Simulation summary

Within PBE+U, Cu<sub>2</sub>MnZrF<sub>8</sub> in I-4 is found to have a cell volume of 302.2 Å³ and a number of atoms in the cell of 24.
La12YSn2VO24 in R-3 was studied in r2SCAN, where its cell volume (hexagonal axes, 120 atoms) equals 2066 Å³.
Within r2SCAN, SrAlSiN<sub>3</sub> in P2<sub>1</sub> is found to have a cell volume of 146.6 Å³ and a number of formula units Z of 2.
MgHg<sub>2</sub>ZnTe<sub>4</sub> in Pmm2 was studied in r2SCAN0, where its cell volume equals 261.5 Å³ and its number of formula units Z equals 1.
LuAuSn in P63mc was studied in rev-vdW-DF2, where its cell volume (Z = 2) equals 135.7 Å³.
TiNbSbO6 in P21/c was studied in r2SCAN, where its cell volume equals 465.1 Å³ and its number of atoms in the cell equals 36.
bismuth selenide in C2/m was studied in LDA, where its cell volume (10 atoms) equals 272.6 Å³.
Mg<sub>4</sub>Zn<sub>2</sub>Ga<sub>5</sub> in P2/m was studied in r2SCAN, where its cell volume equals 195.4 Å³, its number of formula units Z equals 1 and its volume per atom equals 17.76 Å³.
Sc<sub>2</sub>CrC<sub>3</sub> in P6<sub>3</sub>/mmc was studied in PBEsol, where its cell volume (Z = 2) equals 130.9 Å³ and its volume per atom equals 10.91 Å³.
Within LDA, Al3BN4 in P-43m is found to have a cell volume (8 atoms) of 71.70 Å³.
FePtBr6 in C2/c was studied in r2SCAN+U+rVV10, where its cell volume (Z = 4) equals 869.4 Å³ and its volume per atom equals 27.17 Å³.
Within r2SCAN+rVV10, NbMoSi4 in P4/mmm is found to have a cell volume (6 atoms) of 83.46 Å³.
Within AM05, ZnMg<sub>3</sub>SeTe<sub>3</sub> in Pmm2 is found to have a cell volume of 244.2 Å³ and a number of formula units Z of 1.
Cu2HgSnTe4 in I-4 was studied in LDA, where its cell volume equals 459.4 Å³ and its number of formula units Z equals 2.
Within PBE+D3(BJ), magnesium chloride in Cmcm is found to have a cell volume of 305.5 Å³ and a number of atoms in the cell of 12.
Within PBE, TbCr<sub>4</sub>In<sub>8</sub> in Fmm2 is found to have a cell volume (52 atoms) of 1122 Å³.
K<sub>2</sub>MgZrS<sub>4</sub> in P2/m was studied in r2SCAN, where its cell volume equals 184.9 Å³ and its number of formula units Z equals 1.
MgPt4Pd4 in I4/mmm was studied in r2SCAN, where its cell volume equals 272.0 Å³ and its number of formula units Z equals 2.
CsTlY<sub>2</sub>S<sub>4</sub> in P2/m was studied in HSEsol, where its cell volume equals 214.2 Å³, its number of formula units Z equals 1 and its volume per atom equals 26.78 Å³.
YTlSe<sub>2</sub> in R-3m was studied in PET-OMat-S (machine-learned potential), where its cell volume (hexagonal axes, 12 atoms) equals 354.1 Å³.
NbMo in Pm-3m was studied in SevenNet-0 (machine-learned potential), where its cell volume equals 34.04 Å³ and its number of formula units Z equals 1.
Within SevenNet-0 (machine-learned potential), Ti<sub>2</sub>Ni in Cmcm is found to have a cell volume of 357.4 Å³ and a number of atoms in the cell of 24.
Within PBEsol, Ag<sub>12</sub>Sn<sub>3</sub>Sb in Pmm2 is found to have a cell volume (16 atoms) of 292.3 Å³ and a volume per atom of 18.27 Å³.
Within PBE, TiVO<sub>3</sub> in R-3 (remark: not the ground state) is found to have a cell volume (hexagonal axes, Z = 6) of 309.1 Å³.
YScCu2O2Te2 in P4mm was studied in SevenNet-0 (machine-learned potential), where its cell volume (8 atoms) equals 145.1 Å³ and its volume per atom equals 18.14 Å³.
BP in P-6m2 was studied in rev-vdW-DF2, where its cell volume (4 atoms) equals 63.93 Å³ and its volume per atom equals 15.98 Å³.
Within PBE, copper(II) sulfide in C2/c is found to have a cell volume (Z = 4) of 143.7 Å³.
rock salt vanadium nitride was studied in PET-OMat-S (machine-learned potential), where its cell volume equals 70.22 Å³ and its number of atoms in the cell equals 8.
Within vdW-DF-C09, hcp magnesium in P6<sub>3</sub>/mmc is found to have a cell volume (2 atoms) of 45.06 Å³ and a volume per atom of 22.53 Å³.
CaZn2WO6 in R3 was studied in vdW-DF2, where its cell volume (hexagonal axes) equals 386.2 Å³ and its number of atoms in the cell equals 30.
Within LDA, CuAl2-type dichromium boride is found to have a cell volume (Z = 4) of 106.6 Å³ and a volume per atom of 8.880 Å³.
Ag2BeGeTe3Se in P1, No. 1 was studied in PET-OMAD-S (machine-learned potential), where its cell volume equals 211.9 Å³ and its number of formula units Z equals 1.